Computed values

Ta2CSe2 in P-3m1, trigonal by r²SCAN+rVV10 -> E_exf per unit area 25.3 meV/Å², exfoliation energy E_exf 48 meV atom⁻¹, monolayer density of states at the Fermi level 0.16 per eV per atom, monolayer work function 5.04 eV, vertical distance between the top and bottom atoms of a layer 5.84 Å
TaIrTe4 in Cm, monoclinic by r²SCAN+rVV10 -> E_exf per unit area 23.0 meV/Å², exfoliation energy E_exf 92 meV atom⁻¹, vacuum potential jump across the isolated layer 0.02 eV
RhSe in Cmcm, orthorhombic by r²SCAN+rVV10 -> E_exf per unit area 27.1 meV/Å², exfoliation energy E_exf 102 meV atom⁻¹, exfoliation energy from a more stable stacking 33.3 meV/Å², monolayer density of states at the Fermi level 0.89 per eV per atom, monolayer work function 4.13 eV
GdICl2 in C2/m by r²SCAN+rVV10 -> E_exf per unit area 9.8 meV/Å², exfoliation energy without dispersion correction 1.76 meV/Å²
1T-ZrSe2 in P-3m1 by r²SCAN+D4 -> E_exf per unit area 14.3 meV/Å², exfoliation energy without dispersion correction 4.85 meV/Å²
GaGePo in R-3m, rhombohedral by r²SCAN+rVV10 -> E_exf per unit area 17.2 meV/Å², exfoliation energy E_exf 42 meV atom⁻¹, depth of the monolayer valence band maximum below the vacuum level 4.81 eV
Sr6IrPt in Amm2 by r²SCAN+rVV10 -> E_exf per unit area 45.2 meV/Å², exfoliation energy E_exf 238 meV atom⁻¹, monolayer density of states at the Fermi level 0.30 per eV per atom, monolayer work function 2.79 eV, vertical distance between the top and bottom atoms of a layer 4.60 Å
Hf3Se2 in I4/mmm, tetragonal by r²SCAN+rVV10 -> E_exf per unit area 31.6 meV/Å², exfoliation energy E_exf 79 meV atom⁻¹, monolayer density of states at the Fermi level 0.27 per eV per atom, monolayer work function 3.95 eV, vertical distance between the top and bottom atoms of a layer 5.72 Å